Formula & Space group & Case & Functional & Remark & Result \\
\hline
tetragonal AlMnCu$_2$Se$_4$ & I$\bar{4}$ & - & DFT (r2SCAN) & - & single-crystal elastic constant C11 77.5 GPa; single-crystal elastic constant C12 59.4 GPa; single-crystal elastic constant C13 57.5 GPa; single-crystal elastic constant C33 86.7 GPa; single-crystal elastic constant C44 26.4 GPa; single-crystal elastic constant C66 28.3 GPa \\
C6H8MnO4 & C2/c & - & r2SCAN+SOC & - & magnetocrystalline anisotropy K 0.068 MJ/m³; magnetocrystalline energy 0.076 meV per magnetic atom \\
monoclinic Pt$_5$Ni$_5$V$_2$ & C2/m & - & DFT (r2SCAN) & - & minimum Ni–Ni interatomic distance 2.54 Å; distance between the nearest vanadium and nickel atoms 2.54 Å; distance between the nearest nickel and platinum atoms 2.56 Å \\
monoclinic SnCdAg$_2$STe$_3$ & Cc & - & DFT (r2SCAN) & - & energy relative to the Cm ordering with 67% unlike pairs 0.890 meV atom⁻¹ \\
rhombohedral Cd$_3$Mg$_2$S$_4$Se & R3m & +0.75% biaxial strain in the (10-10) plane & DFT-PBEsol & - & lowest ω$_{opt}$(Γ) (< 0 if imaginary) 26.54 cm⁻¹ \\
rhombohedral Al$_4$Pt$_3$Pd & R3 & - & DFT (r2SCAN) & - & shear modulus μ 83.0 GPa; Young's modulus of elasticity 218 GPa; Poisson's ratio σ 0.31; calculated density 11.5 g/cm^3; bulk modulus of elasticity 195 GPa; universal elastic anisotropy index 0.02 \\
tetragonal RhLaSiN & P4/nmm & - & PET-OMat-S (machine-learned potential) & - & lowest ω$_{opt}$(Γ) (< 0 if imaginary) 92.30 cm⁻¹ \\
tetragonal Pd$_6$FeV & P4/mmm & - & DFT (r2SCAN) & - & ρλ along the worst axis 36.6 ×10⁻¹⁶ Ω m²; current spin polarisation P 24 % \\
monoclinic LaCN$_2$Br & P2$_1$/m & on the lattice of LaCN2Cl & DFT (r2SCAN) & - & lowest ω$_{opt}$(Γ) (< 0 if imaginary) 81.47 cm⁻¹; relative permittivity ε$_r$ (electronic contribution, averaged over directions) 4.858; mean long-wavelength refractive index 2.204 \\
cubic Sn$_2$Sr$_6$NSe & Fm$\bar{3}$m & - & r2SCAN+rVV10 & - & unscreened plasma energy of the conduction electrons 2.16 eV; lowest plasmon frequency 5.29 eV; absorptance averaged over the solar spectrum in the opaque limit 69 %; luminous transmittance of a 10 nm thick film 42 %; mean interband ε″ (800–2500 nm) 2.9 \\
monoclinic V$_2$NpK$_3$Se$_6$ & C2/m & - & r2SCAN+rVV10 & - & formation energy -1.4 eV/atom \\
tetragonal BaDy2PdO5 & P4/mbm & - & hybrid DFT (HSE06) & 4f levels left out & computed smallest valence-to-conduction band separation at the same k-point 4.04 eV \\
Bi4MgO9 & P2/c & - & DD-r2SCANH with spin-orbit coupling & - & computed bandgap energy 2.8 eV \\
Y3P2Te & P-3m1 & - & DFT (r2SCAN) & - & colour parameter L* 57; colour parameter a* 3; color parameter b* -9; chroma C* 9 \\
tetragonal BeLa$_2$Sb$_4$ & P$\bar{4}$m2 & - & r2SCAN+rVV10 & - & D(E$_F$) with spin-orbit interaction 0.34 per eV per atom \\
HfZr3Cl8 & R3m & - & v2-sregTM & - & computed bandgap energy 0.9 eV \\
rhombohedral CrAgTe$_2$ & R3m & - & r2SCAN+rVV10 & - & formation energy -0.3 eV/atom \\
(101)-oriented tetragonal LiSi$_2$B surface & P4$_2$/nmc & outermost layer Li, subsurface 2 Si, from the bulk band edges & DFT (r2SCAN) & - & surface ionization potential 4.0 eV \\
monoclinic V$_2$TlCl$_8$ & C2/m & - & r2SCAN+U+rVV10 & - & single-crystal elastic constant C11 25.3 GPa; single-crystal elastic constant C12 6.7 GPa; single-crystal elastic constant C13 11.6 GPa; single-crystal elastic constant C22 22.5 GPa; single-crystal elastic constant C23 7.0 GPa; single-crystal elastic constant C33 23.0 GPa \\
rhombohedral Pd$_3$NiCa$_2$ & R$\bar{3}$m & - & DFT (r2SCAN) & - & formation energy -0.6 eV/atom \\
YTi2Fe9 & R-3m & - & DFT (r2SCAN) & - & bulk modulus 141 GPa \\
triclinic C$_8$H$_{30}$N$_4$O$_{12}$P$_4$ & P$\bar{1}$ & - & r2SCAN+rVV10 & - & O 2p orbital occupancy per atom 5.0; band center ε_2p − E$_{VBM}$ of occupied O states -2.59 eV; N 2p orbital occupancy per atom 4.0; band center ε_2p − E$_{VBM}$ of occupied N states -6.74 eV \\
trigonal RuCu$_2$Ba$_3$O$_9$ & P$\bar{3}$m1 & at 300 K & DFT (r2SCAN) & - & third- to second-order force ratio F$_3$/F$_2$ in percent at classical thermal displacements 21; percentage contribution of four-phonon processes to the scattering of heat-carrying phonons 17; coherence contribution to lattice thermal conductivity in percent 23 \\
rhombohedral AlNaS$_2$ & R$\bar{3}$m & - & GW (G0W0@r2SCAN) & - & computed minimum vertical band gap 4.736 eV \\